First-principles data

Ruddlesden-Popper Ba2ZrO4 in I4/mmm by r²SCAN -> coefficient of thermal expansion (CTE) in the a direction at 300 K 9.2 10⁻⁶/K, α_b (300 K) 9.2 10⁻⁶/K, lattice thermal expansion coefficient (1/c)(dc/dT) at 300 K 12.5 10⁻⁶/K